Computed values

MgRuGa2 (space group #225), no spin; r²SCAN; ΔEf: -0.2 eV/atom
Ti6AlBSb (space group #174); GGA-PBEsol; ΔEf: -0.5 eV/atom